r²SCAN predicts that Cr3SnN (space group P-4m2, no. 115) has an elastic constant (C11) of 196 GPa, an elastic constant (C12) of 63.8 GPa, an elastic constant (C13) of 76.7 GPa, an elastic constant (C33) of 222 GPa, an elastic constant (C44) of 31.2 GPa and an elastic constant (C66) of 45.3 GPa.
r²SCAN predicts that Pd2Te (space group Pnma, no. 62) has an elastic constant (C44) of 13.5 GPa, an elastic constant (C55) of 40.4 GPa and an elastic constant (C66) of 3.0 GPa.
r²SCAN+rVV10 predicts that BaLa4Te5 (space group C2/m, no. 12) has an elastic constant (C44) of 21.7 GPa, an elastic constant (C55) of 34.8 GPa, an elastic constant (C66) of 54.0 GPa, an elastic constant (C15) of -9.4 GPa, an elastic constant (C25) of -19.3 GPa and an elastic constant (C35) of 26.8 GPa.
r²SCAN predicts that Na2ZrSe3 (space group C2/m, no. 12) has an elastic constant (C44) of 23.6 GPa, an elastic constant (C55) of 23.5 GPa, an elastic constant (C66) of 29.9 GPa, an elastic constant (C15) of -3.5 GPa, an elastic constant (C25) of 5.8 GPa and an elastic constant (C35) of 0.9 GPa.